{"formula": "antifluorite sodium selenide", "xc": "HSE06", "unit cell volume [Å³]": 313.7, "number of formula units Z": 4, "volume per atom [Å³]": 26.14}
{"formula": "La1 O9 Sb3", "sg": "P21/m, no. 11", "xc": "r²SCAN", "unit cell volume [Å³]": 336.2, "number of atoms in the cell": 26}
{"formula": "LiBiOSe", "sg": "P4/nmm", "xc": "r²SCAN", "unit cell volume (8 atoms) [Å³]": 142.2}
{"formula": "Ag1 Au3", "sg": "Pmmn, no. 59", "xc": "r²SCAN", "unit cell volume [Å³]": 140.0, "number of atoms in the cell": 8, "volume per atom [Å³]": 17.50}
{"formula": "Ru2 Sc1 Ti1", "sg": "P4/mmm, no. 123", "xc": "r²SCAN", "unit cell volume (Z = 1) [Å³]": 61.24}
{"formula": "Al1 Au2 In1 O4", "sg": "R-3m, no. 166", "xc": "HISS", "unit cell volume (hexagonal axes) [Å³]": 304.8, "number of atoms in the cell": 24}
{"formula": "Br1 Dy1 I3 In1", "sg": "P-1, no. 2", "xc": "r2SCAN+rVV10", "unit cell volume [Å³]": 478.8, "number of atoms in the cell": 12}
{"formula": "TiRu2Ga", "sg": "P4/mmm", "xc": "PET-OMat-S (machine-learned potential)", "unit cell volume [Å³]": 56.71, "number of atoms in the cell": 4}
{"formula": "N2 Y3", "sg": "C2/m, no. 12", "xc": "PET-OMat-S (machine-learned potential)", "unit cell volume [Å³]": 184.1, "number of atoms in the cell": 10, "volume per atom [Å³]": 18.41}
{"formula": "L12 VIr3", "xc": "SG4", "unit cell volume [Å³]": 54.66, "number of formula units Z": 1}
{"formula": "cubic gallium antimonide", "xc": "rSCAN", "unit cell volume (Z = 4) [Å³]": 229.9}
{"formula": "Si2 Sn1", "sg": "P4/nmm, no. 129", "xc": "MACE-MPA-0 (machine-learned potential)", "unit cell volume (6 atoms) [Å³]": 147.7}
{"formula": "Ba1 Ni2 O8 Te1", "sg": "P1, no. 1", "xc": "r2SCAN+U", "unit cell volume (Z = 1) [Å³]": 171.5, "volume per atom [Å³]": 14.29}
{"formula": "4H hexagonal silver", "xc": "r2SCAN+D3(BJ)", "unit cell volume (4 atoms) [Å³]": 67.69}
{"formula": "Mn16 Rh15 Si16 W1", "sg": "Cm, no. 8", "xc": "r²SCAN", "unit cell volume (Z = 2) [Å³]": 1339, "volume per atom [Å³]": 13.95}
{"formula": "Ag1 F6 Ge1 Tl1", "sg": "P312, no. 149", "xc": "SevenNet-l3i5 (machine-learned potential)", "unit cell volume (Z = 1) [Å³]": 170.8}
{"formula": "Cl4 Pb1 Sn1", "sg": "P-1, no. 2", "xc": "r²SCAN", "unit cell volume [Å³]": 359.7, "number of atoms in the cell": 12}
{"formula": "Al6 Ir1 La1", "sg": "P4/mmm, no. 123", "xc": "PBEsol", "unit cell volume [Å³]": 153.2, "number of formula units Z": 1}
{"formula": "BaMnZnF6", "sg": "P312", "xc": "HSE06", "unit cell volume (9 atoms) [Å³]": 146.3, "volume per atom [Å³]": 16.25}
{"formula": "full-Heusler Pd2MnGe", "xc": "PBE", "unit cell volume (16 atoms) [Å³]": 240.8}
{"formula": "O3 Sb1 Sc1", "sg": "R3m, no. 160", "xc": "PET-OMat-S (machine-learned potential)", "unit cell volume (hexagonal axes) [Å³]": 228.3, "number of formula units Z": 3}
{"formula": "H6 La1 Rh1", "sg": "F-43m, no. 216", "xc": "r²SCAN", "unit cell volume [Å³]": 371.8, "number of atoms in the cell": 32, "volume per atom [Å³]": 11.62}
{"formula": "Ir5 V1", "sg": "Cmmm, no. 65", "xc": "mBEEF", "unit cell volume [Å³]": 161.2, "number of formula units Z": 2}
{"formula": "As1 B10 N8 P1", "sg": "C222, no. 21", "xc": "PBEsol", "unit cell volume [Å³]": 280.2, "number of atoms in the cell": 40}